Compound, Symmetry, Theory, Remark, Result
BiSbTe3, P21/m, r²SCAN + spin-orbit coupling, "The undoped crystal's own electrons and holes change the coefficient by 10 μV/K or more up to 10¹⁸ per cm³ at 300 K, up to 10²⁰ at 600 K and up to 10²⁰ at 900 K, and the second set's often at heavier doping and lower temperature too. Those values, of which some even have their sign reversed, hang on the gap, and on giving electrons and holes the same relaxation time. r2SCAN usually makes a gap too narrow. HSE06 gives these bands a gap of 0.33 eV", intrinsic carrier concentration at room temperature 4.2e+17 cm^-3; intrinsic carrier concentration at 600 K 1.3e+19 cm^-3; intrinsic carrier concentration at 900 K 5.5e+19 cm^-3
Sn₂SeS₃, Pm, HSE06 + spin-orbit coupling, -, intrinsic carrier concentration at 900 K 4.1e+15 cm^-3
Sb₄Te₃, R-3m, HSE06 + spin-orbit coupling, -, intrinsic carrier concentration at room temperature 1.1e+18 cm^-3; intrinsic carrier concentration at 600 K 1.3e+19 cm^-3; intrinsic carrier concentration at 900 K 4.3e+19 cm^-3
magnesium tantalum nitride (Mg₂TaN₃), C2/m, r²SCAN + spin-orbit coupling, -, intrinsic carrier concentration at 900 K 7.1e+15 cm^-3
potassium tin arsenide (KSnAs), P6₃mc, r²SCAN + spin-orbit coupling, "The undoped crystal's own electrons and holes change the coefficient by 10 μV/K or more up to 10¹⁸ per cm³ at 900 K, and the second set's often at heavier doping and lower temperature too. Those values hang on the gap, and on giving electrons and holes the same relaxation time. r2SCAN usually makes a gap too narrow. HSE06 gives these bands a gap of 0.87 eV", intrinsic carrier concentration at 600 K 1.8e+16 cm^-3; intrinsic carrier concentration at 900 K 4.8e+17 cm^-3
magnesium zirconium titanium nitride (Mg₃Zr₂TiN₆), C2/m, r²SCAN + spin-orbit coupling, "The undoped crystal's own electrons and holes change the coefficient by 10 μV/K or more up to 10¹⁸ per cm³ at 900 K, and the second set's often at heavier doping and lower temperature too. Those values hang on the gap, and on giving electrons and holes the same relaxation time. r2SCAN usually makes a gap too narrow. HSE06 gives these bands a gap of 1.72 eV", intrinsic carrier concentration at 600 K 2.5e+15 cm^-3; intrinsic carrier concentration at 900 K 2e+17 cm^-3
CdZnGe₂P₄, I-4, HSE06 + spin-orbit coupling, -, intrinsic carrier concentration at 900 K 7.3e+14 cm^-3
CuIn₅Se₄S₄, P-42m, HSE06 + spin-orbit coupling, -, intrinsic carrier concentration at 900 K 2.1e+16 cm^-3
lanthanum palladium sulfide (La₂PdS₃), C2/c, HSE06 + spin-orbit coupling, -, intrinsic carrier concentration at 900 K 2.3e+15 cm^-3
potassium praseodymium telluride (KPrTe₂), R-3m, r²SCAN + spin-orbit coupling, -, intrinsic carrier concentration at 600 K 2.9e+14 cm^-3; intrinsic carrier concentration at 900 K 3.7e+16 cm^-3
Mg₃Si₉B₃₆C, R3m, r²SCAN + spin-orbit coupling, "The undoped crystal's own electrons and holes change the coefficient by 10 μV/K or more up to 10¹⁸ per cm³ at 900 K, and the second set's often at heavier doping and lower temperature too. Those values hang on the gap, and on giving electrons and holes the same relaxation time. r2SCAN usually makes a gap too narrow. HSE06 gives these bands a gap of 1.64 eV", intrinsic carrier concentration at 600 K 1.1e+15 cm^-3; intrinsic carrier concentration at 900 K 1.1e+17 cm^-3
Zn₂Sn₂As₃N, C2, r²SCAN + spin-orbit coupling, "The undoped crystal's own electrons and holes change the coefficient by 10 μV/K or more up to 10¹⁹ per cm³ at 300 K, up to 10²⁰ at 600 K and up to 10²⁰ at 900 K, and the second set's often at heavier doping and lower temperature too. Those values, of which some even have their sign reversed, hang on the gap, and on giving electrons and holes the same relaxation time. r2SCAN usually makes a gap too narrow. HSE06 gives these bands a gap of 0.27 eV", intrinsic carrier concentration at room temperature 1e+18 cm^-3; intrinsic carrier concentration at 600 K 4.3e+18 cm^-3; intrinsic carrier concentration at 900 K 1.1e+19 cm^-3
bismuth indium sulfide (Bi₃InS₆), Cmc2₁, HSE06 + spin-orbit coupling, -, intrinsic carrier concentration at 900 K 6.2e+16 cm^-3
BaYCuTe2S, Cmcm, r²SCAN + spin-orbit coupling, "The undoped crystal's own electrons and holes change the coefficient by 10 μV/K or more up to 10¹⁹ per cm³ at 900 K, and the second set's often at heavier doping and lower temperature too. Those values hang on the gap, and on giving electrons and holes the same relaxation time. r2SCAN usually makes a gap too narrow. HSE06 gives these bands a gap of 1.06 eV", intrinsic carrier concentration at 600 K 4.2e+16 cm^-3; intrinsic carrier concentration at 900 K 8.1e+17 cm^-3
hafnium(IV) sulfide, Fd-3m, r²SCAN + spin-orbit coupling, "The undoped crystal's own electrons and holes change the coefficient by 10 μV/K or more up to 10¹⁸ per cm³ at 900 K, and the second set's often at heavier doping and lower temperature too. Those values hang on the gap, and on giving electrons and holes the same relaxation time. r2SCAN usually makes a gap too narrow. HSE06 gives these bands a gap of 1.37 eV", intrinsic carrier concentration at 600 K 1.2e+16 cm^-3; intrinsic carrier concentration at 900 K 4.4e+17 cm^-3
E-phase TiNiSi, -, r²SCAN + spin-orbit coupling, "The undoped crystal's own electrons and holes change the coefficient by 10 μV/K or more up to 10²¹ per cm³ at 300 K, up to 10²¹ at 600 K and up to 10²¹ at 900 K, and the second set's often at heavier doping and lower temperature too. Those values, of which some even have their sign reversed, hang on the overlap, and on giving electrons and holes the same relaxation time. HSE06 gives these bands no gap", intrinsic carrier concentration at room temperature 2.2e+20 cm^-3; intrinsic carrier concentration at 600 K 4.4e+20 cm^-3; intrinsic carrier concentration at 900 K 8.9e+20 cm^-3
iridium silicide (Ir₄Si₅), P2₁/m, r²SCAN + spin-orbit coupling, "The undoped crystal's own electrons and holes change the coefficient by 10 μV/K or more up to 10²¹ per cm³ at 300 K, up to 10²¹ at 600 K and up to 10²¹ at 900 K, and the second set's often at heavier doping and lower temperature too. Those values, of which some even have their sign reversed, hang on the overlap, and on giving electrons and holes the same relaxation time. HSE06 gives these bands no gap", intrinsic carrier concentration at room temperature 5.3e+21 cm^-3; intrinsic carrier concentration at 600 K 5.3e+21 cm^-3; intrinsic carrier concentration at 900 K 5.3e+21 cm^-3
NdSeF, P4/nmm, r²SCAN + spin-orbit coupling, -, intrinsic carrier concentration at 600 K 3.6e+14 cm^-3; intrinsic carrier concentration at 900 K 3.4e+16 cm^-3